Within r²SCAN shifted to the HSE06 gap+SOC, Sr<sub>2</sub>PbCdCl<sub>8</sub> in P2/m, #10 is found to have a long-wavelength refractive index of 1.80, a high-frequency dielectric constant of 3.23, a n at 589 nm of 1.84, an optical anisotropy Δn in the long-wavelength limit of 0.070, an optical anisotropy Δn (589 nm) of 0.078 and an Abbe number (ν<sub>d</sub>) of 27.

FrCoF6 in P-1 was studied in r²SCAN+U shifted to the HSE06 gap, where its long-wavelength refractive index equals 1.80, its high-frequency dielectric constant equals 3.23, its n at 589 nm equals 1.89, its optical anisotropy Δn in the long-wavelength limit equals 0.020, its optical anisotropy Δn (589 nm) equals 0.030 and its Abbe number (ν<sub>d</sub>) equals 9.6.